crystal; symmetry; case; theory; result
Ni₈LaSrB₂; P6/mmm, no. 191; -; PBEsol+DMFT at 600 K with a fixed double counting; magnetic-ion PDOS normalized to the total DOS at the poorer DMFT gap edge (0 when the gap is absent or determined by a wide band) 0.00 %
LaSc5N6; P-3m1; -; r2SCAN; volume 12.4 Å³ per atom
RuTaAs; F-43m, no. 216; +3% biaxial strain in the (111) plane, other dimensions held; PBEsol; "energy relative to the unstrained structure 41.43 meV per atom; mean biaxial stress (tension positive) 12.23 GPa"
In3AlN4; Cm; holes; HSE06+SOC; "thermoelectric power at 900 K and a carrier density of 1e+18 cm⁻³ 755 uV/K; thermoelectric power at 900 K and a carrier density of 1e+19 cm⁻³ 558 uV/K; thermoelectric power at 900 K and a carrier density of 1e+20 cm⁻³ 364 uV/K; thermoelectric power at 900 K and a carrier density of 1e+21 cm⁻³ 195 uV/K"